Calculated properties

At the HSEsol level, a sheet of CrPCl (+3% uniaxial strain in its plane, at right angles to a shortest lattice vector) shows a calculated band gap of 1.6 eV.
According to DFT (PBEsol), elpasolite InNaRb2F6 (cell parameters taken from Cs2NaInF6) has a calculated band gap of 5.2 eV.
At the DFT (r2SCAN) level, TaZnAsO6 [#149] shows a calculated band gap of 2.7 eV.
According to LAK, the (100) facet of FeB2 [#62] (t_film = 4.8 Å) (remark: doubtful: the gap is so narrow that the bands may be crossed or inverted) has a calculated band gap of 0.1 eV.